First-principles data

Within PBEsol+DMFT at 600 K with no U on the anions, paramagnetic, at long wavelengths, MnVO4 (P-1) (double counting: following, bands: pbesol, kelvin: 600, wavelength: 633) is found to have a static electronic refractive index (DFT+DMFT) of 2.88.